Calculated properties

When Na₂Cu₂SnS₄ in C2/m, #12 is calculated with DFT (r2SCAN), the wavelength of the reflectance dip is 480 nm and the reflectance R(λ_dip) is 16 %. We ran DFT (r2SCAN) on Ba₆Ni₂₅S₂₇ in Pm-3m, #221 and found that its wavelength of the reflectance dip is 400 nm and its reflectance R(λ_dip) is 15 %. We ran DFT (r2SCAN) on SrHf₂Pt₂ in I4/mmm, #139 and found that its wavelength of the reflectance dip is 580 nm and its reflectance R(λ_dip) is 37 %. When Sc₅TaRu₆ in Cmmm, #65 is calculated with DFT (r2SCAN), the wavelength of the reflectance dip is 730 nm and the reflectance R(λ_dip) is 37 %. When UPuN2 in R-3m is calculated with DFT (r2SCAN), the wavelength of the reflectance dip is 630 nm and the reflectance R(λ_dip) is 41 %. When FeIr in Pm-3m, #221 is calculated with DFT (r2SCAN), the wavelength of the reflectance dip is 700 nm and the reflectance R(λ_dip) is 59 %. We ran DFT (r2SCAN) on LaSc2Rh in P4/mmm and found that its wavelength of the reflectance dip is 580 nm and its reflectance R(λ_dip) is 60 %. When V₂MnCo₉ in P4/mmm, #123 is calculated with DFT (r2SCAN), the wavelength of the reflectance dip is 520 nm and the reflectance R(λ_dip) is 59 %. We ran DFT (r2SCAN) on CaRhSb in Pnma, #62 and found that its wavelength of the reflectance dip is 550 nm and its reflectance R(λ_dip) is 32 %. We ran DFT (r2SCAN) on Nb₂Fe₃Sn in P6₃/mmc, #194 and found that its wavelength of the reflectance dip is 420 nm and its reflectance R(λ_dip) is 49 %. When Y₃AuIn₃Ge₂ in P-62m, #189 is calculated with DFT (r2SCAN), the wavelength of the reflectance dip is 670 nm and the reflectance R(λ_dip) is 51 %. We ran r2SCAN+rVV10 on Y4NiTeSe2 in P2/m and found that its wavelength of the reflectance dip is 500 nm and its reflectance R(λ_dip) is 26 %. When Sr₂PdPt₃Al₄ in P-4m2, #115 is calculated with DFT (r2SCAN), the wavelength of the reflectance dip is 390 nm and the reflectance R(λ_dip) is 36 %. We ran DFT (r2SCAN) on Ti5C4O in R-3m and found that its wavelength of the reflectance dip is 740 nm and its reflectance R(λ_dip) is 34 %. We ran DFT (r2SCAN) on WMoNi2 in Pm and found that its wavelength of the reflectance dip is 430 nm and its reflectance R(λ_dip) is 57 %. We ran DFT (r2SCAN) on TiPd₂Au in Pmmn, #59 and found that its wavelength of the reflectance dip is 530 nm and its reflectance R(λ_dip) is 53 %. We ran DFT (r2SCAN) on Y4PdPt3 in Pmm2 and found that its wavelength of the reflectance dip is 600 nm and its reflectance R(λ_dip) is 42 %. We ran DFT (r2SCAN) on MgAuAl in P-62m and found that its wavelength of the reflectance dip is 430 nm and its reflectance R(λ_dip) is 60 %. When Ru₂NbSi in P4/mmm, #123 is calculated with DFT (r2SCAN), the wavelength of the reflectance dip is 490 nm and the reflectance R(λ_dip) is 49 %. When Zr3Rh2Au in P4/mmm is calculated with DFT (r2SCAN), the wavelength of the reflectance dip is 480 nm and the reflectance R(λ_dip) is 32 %. When Zr₅N₆ in C2/m, #12 is calculated with DFT (r2SCAN), the wavelength of the reflectance dip is 600 nm and the reflectance R(λ_dip) is 10 %. We ran DFT (r2SCAN) on Zr₂MoGa in P4/mmm, #123 and found that its wavelength of the reflectance dip is 660 nm and its reflectance R(λ_dip) is 50 %. We ran DFT (r2SCAN) on IrSn4 in Ccce and found that its wavelength of the reflectance dip is 630 nm and its reflectance R(λ_dip) is 56 %. We ran DFT (r2SCAN) on La₂YRu in Cmcm, #63 and found that its wavelength of the reflectance dip is 650 nm and its reflectance R(λ_dip) is 53 %.